| Compound | Space group | Case | Functional | Result | measured |
|---|---|---|---|---|---|
| SnMgSe2 | R-3m | - | r²SCAN | highest phonon frequency 276 cm-1; highest longitudinal phonon frequency at gamma 275 cm-1; mean phonon frequency 118 cm-1; Debye temperature of the mean phonon frequency 225 K; widest phonon gap 0 cm-1; zero point energy 21.9 meV/atom | - |
| Ca2MgNpN4 | I4/mmm | at 300 K | r²SCAN | cubic forces at classical thermal displacements percent of harmonic 12; four phonon percent of heat carrying phonons scattering 8; tunnelling percent of conductivity 4 | - |
| rocksalt SnSe | Fm-3m | Co_Sn, 1/16 substitution | SCAN+rVV10 | net spin moment of the cell 3 μB; largest spin moment on one atom 2.417 μB | - |
| PbSeO4 | P2_1/c | - | r²SCAN | energy above hull 0.0 meV/atom; cohesive energy 3.83 eV/atom; density 6.42 g/cm³; formation energy with spin-orbit coupling -0.978 eV/atom | density 6.37 g/cm³ (293 K), formation enthalpy -609.2 kJ/mol, or -1.052 eV/atom (298 K) |
| Pd5InP | P4/mmm | (100) surface, ending in half a plane of Pd2In over Pd3P | r²SCAN | outer atoms move out from slab middle (Pd) -0.17 Å; outer atoms move out from slab middle (In) -0.07 Å | - |
| Cd2SrNaF8 | Pmmm | - | HSE | theoretical gap of one spin 6.79 eV | - |
| Cu2SbBr6 | C2/m | - | r2SCAN+U+rVV10 | mean Bader charge (Cu) 0.63 e; mean Bader charge (Sb) 1.42 e; mean Bader charge (Br) -0.45 e | - |
| HgAg2SiSeS3 | Cm | - | HSE06+SOC | undoped conductivity over relaxation time (900 K) 0.0018 ×10¹⁸ per Ω m s | - |